Calculated properties

## cubic Y2O3 [Ia-3, No. 206], O vacancy next to the O vacancy
hybrid DFT (HSE06) results
remark: shallow levels aren't counted
highest stable charge: 4 e
lowest stable charge: -1 e

## orthorhombic Si2N2O [Cmc21, No. 36], F-on-O substitution next to the O vacancy
hybrid DFT (HSE06) results
remark: shallow levels aren't counted
highest stable charge: 3 e
lowest stable charge: -2 e

## 3C-SiC, N-on-C substitution next to a H interstitial defect
hybrid DFT (HSE06) results
remark: shallow levels aren't counted
highest stable charge: 2 e
lowest stable charge: 0 e

## GaN, B-on-Ga substitution next to a Li-on-Ga substitution
hybrid DFT (HSE06) results
remark: the host may rearrange around B_Ga–Li_Ga(+2); shallow levels aren't counted
highest stable charge: 2 e

## InP, Mg-on-In substitution next to the P vacancy
hybrid DFT (HSE06) results
remark: shallow levels aren't counted
highest stable charge: 2 e
lowest stable charge: 0 e

## monoclinic HfO2, Ti-on-Hf substitution next to the O vacancy
hybrid DFT (HSE06) results
remark: shallow levels aren't counted
highest stable charge: 2 e
lowest stable charge: -2 e

## theta-Al2O3, O vacancy next to a H interstitial defect
hybrid DFT (HSE06) results
remark: shallow levels aren't counted
highest stable charge: 3 e
lowest stable charge: -1 e

## GaSb, Sb vacancy
hybrid DFT (HSE06) results
remark: v_Sb can rearrange into a lower defect; shallow levels aren't counted
highest stable charge: 1 e

## bixbyite In2O3, Sn-on-In substitution next to a Zn-on-In substitution
hybrid DFT (HSE06) results
remark: shallow levels aren't counted
highest stable charge: 1 e
lowest stable charge: 0 e

## GaP, Te-on-P substitution next to the P vacancy
hybrid DFT (HSE06) results
remark: Te_P–v_P can rearrange into a lower defect; shallow levels aren't counted
highest stable charge: 2 e
lowest stable charge: 0 e

## CuAu-type In0.5Ga0.5As, Sn-on-In substitution next to the In vacancy, an ordered alloy
hybrid DFT (HSE06) results
remark: Sn_In–v_In can rearrange into a lower defect; shallow levels aren't counted
highest stable charge: 0 e
lowest stable charge: -2 e

## CdTe, Cl-on-Te substitution next to a Cl-on-Te substitution
hybrid DFT (HSE06) results
remark: shallow levels aren't counted
highest stable charge: 2 e

## GaAs, Ga-on-As antisite defect next to an O-on-As substitution
hybrid DFT (HSE06) results
remark: shallow levels aren't counted
highest stable charge: 1 e
lowest stable charge: -1 e